Compound; Space group; System; experiment; Functional; Result
Ba3Mg2; P4/mmm; -; -; r2SCAN meta-GGA; "energy above hull (E_hull) 16 meV atom⁻¹; cohesive energy per atom 1.95 eV/atom; electronic DOS g(EF) 0.87 per eV per atom; band value of the electronic specific heat coefficient 10.25 mJ/(mol K²); density ρ 3.24 g/cm3"
Sc6O2N; R-3; -; -; r2SCAN meta-GGA; "energy above hull (E_hull) 101 meV atom⁻¹; cohesive energy per atom 5.69 eV/atom; electronic DOS g(EF) 0.43 per eV per atom; band value of the electronic specific heat coefficient 9.18 mJ/(mol K²); density ρ 3.68 g/cm3"
YFe2SiP; I4mm; -; -; PBEsol+DMFT; Sommerfeld constant 7.400 mJ/(mol K²)
YbPdGe2; Immm; -; -; r2SCAN meta-GGA; "energy above hull (E_hull) 0.0 meV atom⁻¹; cohesive energy per atom 4.18 eV/atom; electronic DOS g(EF) 0.60 per eV per atom; band value of the electronic specific heat coefficient 5.64 mJ/(mol K²); density ρ 9.13 g/cm3; DFT+SOC formation energy -0.721 eV/atom"
Co5PtAl6; Cmmm; -; -; PBEsol+DMFT; Sommerfeld constant 38.71 mJ/(mol K²)
GdFe6Ga6; Immm; -; -; r2SCAN meta-GGA; "energy above hull (E_hull) 0.0 meV atom⁻¹; cohesive energy per atom 4.04 eV/atom; electronic DOS g(EF) 0.41 per eV per atom; band value of the electronic specific heat coefficient 12.5 mJ/(mol K²); density ρ 8.14 g/cm3"
orthorhombic FeSi2; -; -; standard entropy = 13.3 cal/(mol K) (β-lebeauite, 298 K); r2SCAN meta-GGA; "50 K vibrational entropy 0.6 J/(mol K); 100 K vibrational entropy 6.6 J/(mol K); 200 K vibrational entropy 28.8 J/(mol K); 298 K vibrational entropy 50.1 J/(mol K); 600 K vibrational entropy 96.3 J/(mol K); 1000 K vibrational entropy 133.2 J/(mol K)"
Zr3In7; C2/m; -; -; r2SCAN meta-GGA; "energy above hull (E_hull) 13 meV atom⁻¹; cohesive energy per atom 3.75 eV/atom; electronic DOS g(EF) 0.44 per eV per atom; band value of the electronic specific heat coefficient 10.3 mJ/(mol K²); density ρ 8.05 g/cm3"
CaZn2GaAl; Imm2; -; -; r2SCAN meta-GGA; "energy above hull (E_hull) 5 meV atom⁻¹; cohesive energy per atom 2.67 eV/atom; electronic DOS g(EF) 0.35 per eV per atom; band value of the electronic specific heat coefficient 4.15 mJ/(mol K²); density ρ 4.71 g/cm3"
Zn3Al2; Fddd; -; -; r2SCAN meta-GGA; "energy above hull (E_hull) 65 meV atom⁻¹; cohesive energy per atom 2.25 eV/atom; electronic DOS g(EF) 0.25 per eV per atom; band value of the electronic specific heat coefficient 2.95 mJ/(mol K²); density ρ 5.37 g/cm3"
NiAgTe; P4/nmm; using the NiCuTe cell parameters; -; PBEsol+DMFT; Sommerfeld constant 3.417 mJ/(mol K²)
Hf3GeO8; I-42m; -; -; a learned potential, harmonic, at constant volume, without any electrons' part, on a structure that the potential relaxed and DFT didn't; harmonic heat capacity at 298 K by a learned potential 217 J/(mol K)
Ti3InO; Cmcm; pressurized to 6 GPa; -; PBEsol+DMFT; Sommerfeld constant 9.300 mJ/(mol K²)
Ca3Ir7B2; R-3m; -; -; r2SCAN meta-GGA; "energy above hull (E_hull) 71 meV atom⁻¹; cohesive energy per atom 6.24 eV/atom; electronic DOS g(EF) 0.55 per eV per atom; band value of the electronic specific heat coefficient 15.6 mJ/(mol K²); density ρ 13.14 g/cm3; DFT+SOC formation energy -0.531 eV/atom"
Ga2O3; C2/m; -; Ga2O3 (monoclinic, C2/m): heat capacity = 92.11 J/(mol K) (298 K); a learned potential, quasi-harmonic to first order, at constant pressure, on a structure that the potential relaxed and DFT didn't; constant-pressure heat capacity at room temperature from a machine-learning potential 90.5 J/(mol K)
Ni2RhPd; Pmmm; -; -; r2SCAN meta-GGA; "energy above hull (E_hull) 40 meV atom⁻¹; cohesive energy per atom 4.68 eV/atom; electronic DOS g(EF) 0.93 per eV per atom; band value of the electronic specific heat coefficient 8.76 mJ/(mol K²); density ρ 10.7 g/cm3"